Calculations on Ba4BiSbTe in I212121 (light: sun, lifetime: 1, gap: HSE06, bands: semilocal) with a photovoltaic cell's simulation (drift-diffusion, with HSE06's gap and AMSET on r2SCAN's bands) yield a PCE under solar illumination of 14.1 %, an open-circuit voltage under solar illumination of 0.57 V, a Jsc/Pin under sunlight of 339 mA/W and a J–V curve fill factor under solar irradiation of 73 %.